Calculated properties

EuB6 (space group #221) was studied in r²SCANh, where its magnetic moment equals 6.98 μB per formula unit.
Within r²SCAN+D4, Hg9Sc2Ge4F24 (space group #147) is found to have a magnetic moment of 0.00 μB per formula unit.
ScIn(BO3)2 (space group R-3) was studied in DFT (r2SCAN), where its magnetic moment equals 0.00 μB per formula unit.
Within hybrid DFT (HSE06), OsW11O36 (space group #99) (remark: the magnetic order is undecided) is found to have a magnetic moment of 2.00 μB per formula unit.
Fe3NiAs8 (space group #10) was studied in DFT (r2SCAN) (remark: the magnetic order is undecided), where its magnetic moment equals 0.04 μB per formula unit.
Hg2TeS (space group R3m) was studied in r²SCAN+rVV10, where its magnetic moment equals 0.00 μB per formula unit.
HfFe2P2 (space group #11) was studied in DFT (r2SCAN), where its magnetic moment equals 0.00 μB per formula unit.
Nb5SiSb2 (space group #63) was studied in r²SCAN+rVV10, where its magnetic moment equals 0.00 μB per formula unit.
UPdZn4 (space group #216) was studied in PBEsol+SOC (remark: another spin order may be lower), where its magnetic moment equals 2.45 μB per formula unit.
Within DFT-PBEsol, Ni5S8 (space group #216) is found to have a magnetic moment of 0.00 μB per formula unit.
Within mTASK, FeNi2Ga (space group #123) is found to have a magnetic moment of 3.85 μB per formula unit.
Pd2CoAu (space group #123) was studied in hybrid DFT (HSE06), where its magnetic moment equals 2.7 μB per formula unit.
Within DFT (r2SCAN), NbCo (space group #221) is found to have a magnetic moment of 1.9 μB per formula unit.
BaZrSe3 (space group #36) was studied in r²SCAN+rVV10, where its magnetic moment equals 0.00 μB per formula unit.
LiSb3O8 (space group #14) was studied in DFT (r2SCAN), where its magnetic moment equals 0.00 μB per formula unit.
CoRu3 (space group #187) was studied in DFT (r2SCAN), where its magnetic moment equals 1.66 μB per formula unit.
Within PBEsol+U, CsKUBr6 (space group #216) (remark: another spin order may be lower) is found to have a magnetic moment of 2.00 μB per formula unit.
Mo3B2 (space group P4/mbm) was studied in DFT (r2SCAN), where its magnetic moment equals 0.00 μB per formula unit.
Within DFT (r2SCAN), K2ZrSi2O7 (space group P21/c) is found to have a magnetic moment of 0.00 μB per formula unit.
Y3Ni8Ge8 (space group #139) was studied in DFT (r2SCAN), where its magnetic moment equals 0.00 μB per formula unit.
PtSnIrS5 (space group #2) was studied in r²SCAN+rVV10, where its magnetic moment equals 0.00 μB per formula unit.
Heusler Ni2MnSn (space group Fm-3m) was studied in TPSS, where its magnetic moment equals 4.05 μB per formula unit.
Within DFT (r2SCAN), rock salt NpSe (remark: another spin order may be lower) is found to have a magnetic moment of 4.38 μB per formula unit.
Within DFT (LDA), MnRhGe (space group #189) (remark: another spin order may be lower) is found to have a magnetic moment of 3.75 μB per formula unit.
FrMn5Te8 (space group #12) was studied in r²SCAN+rVV10, where its magnetic moment equals 20.00 μB per formula unit.
ScZrAl2 (space group #47) was studied in DFT (r2SCAN), where its magnetic moment equals 0.00 μB per formula unit.
Within DFT (r2SCAN), MnZn3Te2Se2 (space group #35) (remark: not the ground state) is found to have a magnetic moment of 5.00 μB per formula unit.
CsSrHf6N9 (space group #149) was studied in DFT (r2SCAN), where its magnetic moment equals 0.00 μB per formula unit.
Ru3Ga (space group #225) was studied in DFT (r2SCAN) (remark: another spin order may be lower), where its magnetic moment equals 2.63 μB per formula unit.
Cs2LiCoF6 (space group P-3m1) was studied in r²SCAN+U, where its magnetic moment equals 0.00 μB per formula unit.
Within DFT (r2SCAN), Zr5Al2AsN (space group #15) is found to have a magnetic moment of 0.00 μB per formula unit.
Within DFT (r2SCAN), Li2Mn2B2O7 (space group #11) (remark: another spin order may be lower) is found to have a magnetic moment of 8.00 μB per formula unit.